DFT results

We ran r²SCAN+rVV10 on HgSbAs (P3m1) and found that its field gradient Vzz (Sb) is -4.61 ×10²¹ V/m², its field gradient's asymmetry (Sb) is 0.00, its quadrupole coupling size (Sb) is 60.5 MHz, its highest NQR line (Sb) is 18.2 MHz, its field gradient Vzz (As) is -0.63 ×10²¹ V/m² and its field gradient's asymmetry (As) is 0.00.

We ran PBEsol on Zr2WV3 (R-3m) (on the lattice of Zr2WMo3) (remark: doubtful) and found that its phonon-limited resistivity at 300 K is 92 μΩ cm.

When Ag2CaF6 (P-1) is calculated with r²SCAN+rVV10, the shear modulus is 26.4 GPa, the Young's modulus is 70.5 GPa, the Poisson ratio is 0.33, the density is 5.08 g/cm³, the hydrostatic bulk modulus is 68.6 GPa and the universal anisotropy index is 0.80.

When YRb2P2S7 (C2) is calculated with HSE06, the calculated band gap is 3.2 eV.

We ran r2SCAN on La3Ni4Cu2 (C2/m) and found that its unscreened plasma energy of free electrons is 3.10 eV, its least unscreened plasma energy over polarisations is 2.50 eV, its lowest plasmon is 10.89 eV, its sunlight absorbed by an opaque piece is 40 %, its daylight through a 10 nm film is 23 % and its width of hyperbolic range is 0.00 eV.

When TlIrS2O8 (P-3) is calculated with r2SCAN, the electrons per atom (filled shells, Tl 6s) is 2.0, the band centre from the valence band top (filled shells, Tl 6s) is -3.34 eV, the electrons per atom (filled shells, Tl 6p) is 0.4, the band centre from the valence band top (filled shells, Tl 6p) is -5.12 eV, the electrons per atom (filled shells, Ir 5d) is 7.1 and the band centre from the valence band top (filled shells, Ir 5d) is -1.97 eV.

When quadruple perovskite Sn4Cu3SrO12 is calculated with r2SCAN, the rms displacement along one axis at 298 K (Sr) is 0.070 Å, the rms displacement along one axis at 298 K (Cu) is 0.068 Å, the rms displacement along one axis at 298 K (Sn) is 0.053 Å and the rms displacement along one axis at 298 K (O) is 0.074 Å.

When rhombohedral Sb (R-3m) is calculated with optB86b-vdW, Reuss's bound, as under hydrostatic pressure, the bulk modulus is 37 GPa. Experimentally, it has a bulk modulus of 38.7 GPa (trigonal, single crystal, 298 K, Reuss value from single-crystal elastic constants).

When Ga2Rh3Ba (P6/mmm) is calculated with SevenNet-0 (machine-learned potential), the lowest optical phonon at the zone centre (negative if imaginary) is 40.77 cm⁻¹.

We ran PBEsol on BaCaY4O8 (F-43m) (remark: without LO-TO splitting) and found that its highest zone-center phonon frequency is 576 cm-1.

We ran r²SCAN+rVV10 on SnPb5Se6 (C2/m) and found that its volume is 29 Å³/atom.

When Ti5Os4Be (P4/mmm) is calculated with r2SCAN, the states at the Fermi level per eV per atom of its element (Ti 3d) is 0.16 and the states at the Fermi level per eV per atom of its element (Os 5d) is 0.053.

We ran HSE03 on the (110) Pt3Sb2 surface (Ibam) (film thickness 11.1 Å) and found that its work function is 4.6 eV.

We ran r²SCAN+rVV10 with HSE06's edges on CrB-type NiHf (partner: GaN(10-10)) and found that its Schottky barrier for electrons against GaN(10−10) by r2SCAN+rVV10 with HSE06's edges is 0.63 eV and its Schottky barrier for holes against GaN(10−10) by r2SCAN+rVV10 with HSE06's edges is 2.61 eV.

When IrMgBa3O6 (R-3c) is calculated with r2SCAN, the shear modulus is 48.6 GPa, the Young's modulus is 127 GPa, the Poisson ratio is 0.31, the density is 7.11 g/cm³, the hydrostatic bulk modulus is 109 GPa and the universal anisotropy index is 0.38.

We ran HSE06 on a random alloy of Al0.108Ga0.892P (F-43m) and found that its calculated band gap with spin-orbit coupling is 2.25 eV, its least direct gap at the points calculated is 2.91 eV and its calculated gap bowing is 0.00 eV.

When Y3Pt8Zn (R3m) is calculated with r2SCAN, the reflectance (450 nm) is 58 %, the reflectance (550 nm) is 60 %, the reflectance (633 nm) is 51 % and the reflectance (650 nm) is 50 %.

When a neutral O vacancy defect in cubic perovskite FeSrO3 is calculated with r²SCAN+U, the change of the net moment by a vacancy is 1.95 μB.

When CdCaS2 (R-3m) is calculated with r²SCAN+rVV10, the shear modulus is 35 GPa and the Young's modulus is 91 GPa.

When Ga on the C site in C2S2F4 (Pbca) is calculated with the study of a defect (r²SCAN+rVV10, along one configuration coordinate) (remark: relaxed again to a volume 10% smaller than its try's), the width of the defect's emission band at half its height, at 300 K is 0.54 eV and the defect's Huang-Rhys factor is 13.2.

When InGaS3 (P21/m) is calculated with HSE06+D3(BJ), the mean electron effective mass is 0.41 m_e.

When Al4Au2Ca3 (C2/m) is calculated with r2SCAN, the mean Bader basin volume (Ca) is 14.8 Å³, the mean Bader basin volume (Au) is 39.0 Å³ and the mean Bader basin volume (Al) is 21.1 Å³.

We ran r²SCAN+U on KNaV4O9·2H2O (C2/c) and found that its electrons per atom (filled shells, H 1s) is 0.3 and its band centre from the valence band top (filled shells, H 1s) is -8.22 eV.

We ran r2SCAN on AgCa2Si2 (C2/m) and found that its reflectance (450 nm) is 45 %, its reflectance (550 nm) is 43 %, its reflectance (633 nm) is 39 % and its reflectance (650 nm) is 39 %.